[r2SCAN] MnNiCuZn in F4̄3m, no. 216: unit cell volume = 196.8 Å³, number of formula units Z = 4
[r2SCAN+rVV10] BaPd₂S₄ in P2₁/m, no. 11: unit cell volume = 307.6 Å³, number of atoms in the cell = 14, volume per atom = 21.97 Å³
[r2SCAN] Ta2Ni3 in P4/nmm: unit cell volume = 134.8 Å³, number of formula units Z = 2
[optB88-vdW] WSeTe in P6̄m2, no. 187: unit cell volume = 142.8 Å³, number of formula units Z = 2
[r2SCAN+rVV10] Ca3MoO6 in R-3: unit cell volume (hexagonal axes) = 819.6 Å³, number of atoms in the cell = 60
[MACE-MPA-0 (machine-learned potential)] PtCu3 in Pm-3m: unit cell volume (4 atoms) = 51.92 Å³, volume per atom = 12.98 Å³
[HSE06] La₃Sc₂P₄As in Immm, no. 71: unit cell volume = 491.6 Å³, number of atoms in the cell = 20, volume per atom = 24.58 Å³
[r2SCAN] Y₃Zn₂Ga in P4/mmm, no. 123: unit cell volume = 136.2 Å³, number of formula units Z = 1